| compound | symmetry | case | method | result |
|---|---|---|---|---|
| CoSb₂S₂O₄F₁₂ | P1̄ | - | HSE06 hybrid DFT | optical dielectric constant 2.19; index of refraction 1.48; birefringence Δn 0.058; below-bandgap Fresnel reflectance 0.037; electronic dipole polarizability 20.7 Å³ per formula unit |
| MgAu₂F₈ | P2₁/c | F vacancy (V_F), 4e site (0.43, 0.7, 0.28) | r²SCAN with HSE06 band edges | (+1/0) CTL above the VBM 1.40 eV; (+1/0) CTL below the CBM 2.78 eV; (0/−1) CTL above the VBM 3.71 eV; (0/−1) CTL below the CBM 0.47 eV |
| indium vanadate | Pnc2 | - | r2SCAN meta-GGA | electric field gradient Vzz at In -4.72 ×10²¹ V/m²; asymmetry parameter η of the In EFG tensor 0.08; unsigned quadrupole coupling constant (QCC) of In 88.1 MHz; highest zero-field quadrupole resonance frequency of the In nuclei 14.7 MHz; electric field gradient Vzz at V -7.69 ×10²¹ V/m²; asymmetry parameter η of the V EFG tensor 0.72 |
| Rb₂Ba₃Ag₁₈ | R3̄m | - | r²SCAN+rVV10 | enthalpy of formation -0.08 eV atom⁻¹ |
| Fe₆AlSi | P4/mmm | - | r2SCAN meta-GGA | d ln M/d ln V 0.84; bulk modulus −V(∂P/∂V) 165 GPa |
| MgBe2S3 | Cc | temperature: 300 | Boltzmann equation in r²SCAN+rVV10 | mean κ_lat at room temperature obtained by solving the phonon Boltzmann equation with r2SCAN force constants 23.15 W/m·K; smallest principal value of the lattice thermal conductivity tensor at room temperature from r²SCAN with van der Waals interactions 22.2 W/m·K; max-to-min anisotropy ratio of the phonon thermal conductivity at room temperature from r²SCAN BTE calculations 1.10; mean phonon Γ/ω at room temperature (r2SCAN BTE) 0.62 %; coherence fraction κC/(κP + κC) at room temperature from r2SCAN BTE calculations 1.27 % |
| Cd₂Zn₂Te₃Se(301̄) slab | C2 | outermost layer ZnTe, subsurface Cd₂TeSe | r²SCAN+rVV10 | outward shift δz of outer Zn atoms with respect to mid-slab -0.62 Å; outward shift δz of outer Te atoms with respect to mid-slab 0.25 Å |
| Cs₂AuCl | P4/mmm | - | DFT (PBEsol) | frequency of the lowest Γ-point optical mode (negative values denote imaginary frequencies) 41.09 1/cm; ⟨ε∞⟩ 4.160; polarization-averaged long-wavelength refractive index 2.039; birefringence Δn (ne − no) -0.118 |